Computed values

We ran r²SCAN+rVV10 on RbAgS (No. 62) and found that its unit cell volume is 408.6 Å³ and its number of formula units Z is 4.

We ran DFT-PBEsol on CuPt-ordered In2AsSb (No. 160) and found that its unit cell volume (hexagonal axes, 12 atoms) is 376.7 Å³.